Simulation summary

Rh(111) in contact with YVO₄(110)
functional: r²SCAN+rVV10 with HSE06 band edges
φBn: 0.67 eV

Bi2PdO4 [I4cm]
functional: DFT-HSE06
calculated electronic band gap: 0.5 eV

C10H16I2N4S2Zn [P-1]
functional: r²SCAN+rVV10
formation energy: -0.1 eV atom⁻¹

Cu3(PF6)F6 [Im-3m]
functional: DFT-r2SCAN
per-atom electron population of the occupied Cu(3d) states: 8.9
barycentre of the filled part of the Cu 3d band referenced to the Fermi energy: -2.44 eV
per-atom electron population of the occupied P(3p) states: 0.8
barycentre of the filled part of the P 3p band referenced to the Fermi energy: -8.33 eV
per-atom electron population of the occupied F(2p) states: 5.6
barycentre of the filled part of the F 2p band referenced to the Fermi energy: -3.81 eV

orthorhombic Y₂Rh₃Ir₂B₄ [Fmmm]
functional: DFT-r2SCAN
calculated electronic band gap: 0.0 eV

cubic NbMn₂ [Fd-3m]
functional: DFT-r2SCAN
unscreened intraband plasma energy: 1.78 eV
lowest volume plasmon energy Ep: 9.22 eV
plasmonic figure of merit −ε′/ε″ at 633 nm: 0.03
absorptance averaged over the solar spectrum in the opaque limit: 39 %
daylight transmittance of a 10 nm film: 18 %
absorptive part ε2 of the interband dielectric function averaged from 800 to 2500 nm: 50

monoclinic Sn₂NbTe₆ [C2/m]
functional: HSE03+SOC
density of electronic states g(E) within roughly 0.2 eV on either side of the Fermi level: 0.465 states/eV per atom

Tl2NpO2F4 [C2/m]
functional: r²SCAN+U
VBM offset between the two spin channels: 0.11 eV
opposite-spin CBM relative to the overall CBM: 0.32 eV